{"formula": "In₂SrO₄", "sg": "Pnma", "xc": "r2SCAN+D3", "unit cell volume (Z = 4) [Å³]": 368.5, "volume per atom [Å³]": 13.16}
{"formula": "L12 Cu₃Pd", "xc": "EAM (force field)", "unit cell volume [Å³]": 50.67, "number of formula units Z": 1}